First-principles data

## BaSr3O3 in R3m
SevenNet-l3i5 (machine-learned potential) results
cell volume V (hexagonal axes): 594.3 Å³
number of atoms in the cell: 21
volume per atom: 28.30 Å³

## tantalum hemicarbide (Ta2C) in Fd-3m
r2SCAN+SOC results
unit cell volume (48 atoms): 664.8 Å³